DFT results

## zirconium molybdate (#12), hydrogen at an interstitial site (Hᵢ)
HSE06 results
remark: further charges may be stable
ZPL (h⁺ capture at q = 0): 3.60 eV
Franck–Condon shift for hole capture at charge 0: 1.26 eV
average phonon energy for hole capture in charge state 0: 90 meV
lower bound on the Huang–Rhys factor S for hole capture in charge state 0: 14.0
classical barrier for nonradiative hole capture in charge state 0: 1.09 eV
photoluminescence peak energy for radiative recombination of a valence-band hole with the defect in charge state 0: 2.34 eV